{"compound": "Sr2Pd", "space_group": "#139", "method": "phonons alone in r²SCAN, at 300 K", "electronic mean free path ℓ at T = 300 K calculated with r²SCAN [nm]": 18.9}